O4PtTi in I41md | r2SCAN meta-GGA (remark: without LO-TO splitting) | highest-frequency Γ mode without LO–TO splitting 772 1/cm
NaSr2NpO6 in P21/c | r²SCAN shifted to the HSE06 gap | principal refractive index at 589 nm (axis inclined 9° to c) 2.00 | refractive index along the b axis at 589 nm 2.01 | refractive index nearly perpendicular to (100) at a wavelength of 589 nm 2.02
Al4BaCaO8 in Pm, -1.5% biaxial strain in the (100) plane | HSE06 hybrid DFT | a 5.665 angstrom | unit-cell edge length b 3.771 angstrom | cell length c 7.340 angstrom | D_calc 4.450 g/cm³ | average nearest-neighbor distance 1.961 angstrom | minimum first-shell distance around Ca 2.464 angstrom
ScTi5N4 in Fddd, dilute Cu solute | DFT (PBEsol) | solution enthalpy ΔH_sol of copper 3.07 eV | Cu dissolution enthalpy under solute-saturated conditions 3.21 eV | Cu-induced volume change per dopant atom -0.1 Å3 | enthalpy of solution at saturation relative to that from the pure element 0.14 eV
CoP2 in P21/c | r2SCAN meta-GGA | Pugh ratio (K/G) 1.27 | longitudinal wave speed cL 8.33 km/s | speed of sound (transverse waves) 5.16 km/s | mean sound velocity vm 5.69 km/s | Debye temperature 722 K | amorphous limit of the lattice thermal conductivity 1.9 W/m·K
Ir2SrTi2 in I4/mmm | r2SCAN meta-GGA | free-carrier plasma frequency 2.80 eV | root mean square (RMS) electron velocity on the Fermi surface 2.63 ×10⁵ m/s | figure of merit ρ0λ 19.5 ×10⁻¹⁶ Ω m² | lowest plasma frequency ωp 2.75 eV | maximum Drude plasma frequency 2.91 eV | resistivity–mean free path product along the best axis 17.4 ×10⁻¹⁶ Ω m²
C6H11NO2 in P-1 | HSE06 hybrid DFT | calculated direct gap Eg^dir 6.60 eV | calculated fundamental gap including spin–orbit effects 6.59 eV
CeBi2MnO6 in R3 | r²SCAN+U | E_hull 119 meV per atom | D_calc 7.78 g/cm³
Cu3LiSe4Ti in P-43m | HISS | elastic constant C44 19.14 GPa | isotropic Poisson ratio (VRH) 0.289 | longitudinal sound speed in the polycrystalline material 3.828 km/s | aggregate shear-wave velocity VS 2.085 km/s | θD^el 250.8 K
Ge2As2Te5 (0001) (P-3m1)/La2O2S (0001) (P-3m1) heterointerface | r²SCAN+rVV10 with HSE06 band edges | valence band step from La2O2S to Ge2As2Te5 1.02 eV | conduction band step from La2O2S to Ge2As2Te5 -2.61 eV
As3GeMn4 in Pmm2 | r2SCAN meta-GGA | m(Ge) -0.25 μ_B
CoFe2Ga2IrTi2 in P-4m2 | r2SCAN meta-GGA | volume dependence of the magnetic moment, ∂ln m/∂ln V 17.1 | bulk modulus 201 GPa
C8H5NOS2 in Pna21 | r²SCAN+rVV10 | calculated band gap Eg 2.94 eV
Al8LaSr3 in R3m | r2SCAN meta-GGA | C11 113 GPa | C12 26.8 GPa | C13 28.1 GPa | C33 114 GPa | C44 42.9 GPa | C14 0.9 GPa
AsAu2Ca2P in P3m1, +5.4% shear strain between [0001] and [11-20] | SG4 | softest optical mode frequency at q = 0 (negative if unstable) 24.29 1/cm
BrCsHI in Pm | r²SCAN+rVV10 | E_hull 53 meV per atom | cohesive energy per atom 2.52 eV per atom | D_calc 3.45 g/cm³ | formation energy per atom including spin-orbit coupling -1.003 eV per atom